Computed values

Li2Ti4O9 [P-3c1], (10-12) surface plane / DFT (r2SCAN) / surface energy: 1.18 J/m²
I41/amd HfSiO4(100) on I-42d AgInSe2(101) / r²SCAN+rVV10 with HSE06 band edges / valence offset (film less substrate): -3.17 eV / conduction offset (film less substrate): 3.24 eV
weberite-type La3TaO7 [Cmcm], O vacancy, site 16h at 0.12 0.32 0.53 / r²SCAN with HSE06 band edges (remark: further charges may be stable; By its imaginary polar vibration the perfect crystal would distort at 0 K, and these numbers are for the undistorted form) / transition level above valence band (+2/+1): 4.13 eV / transition level below conduction band (+2/+1): 0.86 eV / transition level above valence band (+1/-1): 4.39 eV / transition level below conduction band (+1/-1): 0.60 eV
PdPb2Bi2 [P4/nmm] / PBEsol with the coupling to phonons, with spin-orbit coupling / Sommerfeld coefficient γ, with spin-orbit coupling: 13.42 mJ/(mol K²)
ScHf2N3 [Immm], spin-orbit: if heavy / Ziman's formula (on r²SCAN's electron-phonon coupling, with PBEsol's spin-orbit correction) / rise of the phonon-limited resistivity with temperature at 300 K: 0.450 % per K
Sc3MgIr4 [R-3m] / DFT (r2SCAN) / colour CIELAB (L*): 79 / colour CIELAB (a*): 0.00 / colour CIELAB (b*): 19 / colour CIELAB (C*): 19
NiCu [P4/nmm] / DFT (r2SCAN) / permittivity at 633 nm (ε1): -14 / permittivity at 633 nm (ε2): 18
Ag2CdGeTe4 [I-4] / G0W0 with the Wannier-Mott model (from r²SCAN) (remark: with the binding by the Wannier-Mott model) / calculated optical gap by G0W0 and the Bethe-Salpeter equation: 0.78 eV / energy of the lowest direct exciton by G0W0 and the Bethe-Salpeter equation: 0.78 eV